Simulation summary

r2SCAN predicts that Co2Nb9S6 [P-62m] has a net moment per formula unit of 0.00 μB.
PBE gives orthorhombic Cr<sub>2</sub>AgNaF<sub>8</sub> [Immm] (remark: another spin order may be lower) a net moment per formula unit of 6.0 μB.
PBEsol gives CeCu2SiGe [I4mm] a net moment per formula unit of 0.45 μB.
r2SCAN gives orthorhombic VCa<sub>2</sub>N<sub>3</sub> [Cmcm] a net moment per formula unit of 0.00 μB.
LDA gives trigonal InSb<sub>2</sub>Te [P-3m1] a net moment per formula unit of 0.00 μB.
r2SCAN+D4 gives monoclinic C<sub>6</sub>O<sub>2</sub>Cl<sub>6</sub> [C2/m] a net moment per formula unit of 0.00 μB.
r2SCAN gives hexagonal PtRh<sub>6</sub>Fe [P-6m2] a net moment per formula unit of 0.00 μB.
HSE06 predicts that monoclinic NaMg<sub>2</sub>Mo<sub>2</sub>O<sub>8</sub>(OH)·H<sub>2</sub>O [Cm] has a net moment per formula unit of 0.00 μB.
r2SCAN gives cubic Zn<sub>3</sub>Pd<sub>4</sub>Ti [Im-3m] (remark: the magnetic order is undecided) a net moment per formula unit of 1.03 μB.
BEEF-vdW predicts that cubic Fe<sub>4</sub>PrP<sub>12</sub> [Im-3] (remark: 4f moments left out) has a net moment per formula unit of 0.00 μB.
PBE+U gives orthorhombic Fe<sub>2</sub>GeO<sub>5</sub> [Cmc2<sub>1</sub>] a net moment per formula unit of 0.00 μB.
r2SCAN predicts that orthorhombic NiScY<sub>2</sub> [Pnma] has a net moment per formula unit of 0.00 μB.